Computed values

formula & space group & observed & method & result \\
\hline
monoclinic CdAsO₂Cl & P2₁, no. 4 & - & HSE06+D3 & heat of formation -1.23 eV atom⁻¹ \\
Ir3Si & Pnma & - & r2SCAN & magnetic moment 0.00 μB/atom \\
cubic Ba₂ZnTeO₆ & Fm3̄m, no. 225 & - & an optimally tuned hybrid (PBE-based) & short-range HFX fraction α_SR (tuned) 24.4 %; spread Ω of the Wannier function used in the optimal tuning 1.32 Å² \\
CsCl-type ScSb & - & ScSb (Fm-3m): cohesive energy 774 kJ/mol (heats of formation) & r2SCAN & mass per unit volume 5.84 g/cm3; formation energy ΔE_cp relative to the most competing phases 452 meV/atom; crystal binding energy relative to isolated atoms 3.95 eV atom⁻¹; density of states at the Fermi level 0.78 per eV per atom \\
rhombohedral AgMnF₃ & R3̄, no. 148 & - & r2SCAN+U & mass per unit volume 4.97 g/cm3; formation energy ΔE_cp relative to the most competing phases 56 meV/atom \\
Y3IrPd2Tl3 & P-6 & - & r2SCAN & cell volume per atom 22.1 Å³/atom \\
antiperovskite Sc₃SnC & - & - & PBEsol & Poisson's ratio from the Hill-averaged bulk and shear moduli 0.184; longitudinal acoustic velocity (polycrystalline average) 6.798 km/s; transverse sound velocity v_t of the polycrystalline aggregate 4.231 km/s; Θ_D (elastic) 529.4 K \\
α-MoCl₃ & - & - & HSE06@PBE & theoretical band-gap energy 2.72 eV \\
tetragonal Hf₃PtN & P4/nmm, no. 129 & - & r2SCAN & mass per unit volume 15.03 g/cm3; crystal binding energy relative to isolated atoms 7.10 eV atom⁻¹; density of states at the Fermi level 0.54 per eV per atom \\
Pt3Ga2Al3Si & I-4m2 & - & r2SCAN & heat of formation -0.80 eV atom⁻¹ \\
monoclinic Ga₂GeI₈ & C2/m, no. 12 & - & rev-vdW-DF2 & cell volume per atom 39.9 Å³/atom \\
Cs2CoO3 & Cmcm & - & r2SCAN+U+rVV10 & maximum local magnetic moment 2.84 μB; net magnetization 0.00 T; E(lowest non-FM order) − E(FM) -302 meV per magnetic atom \\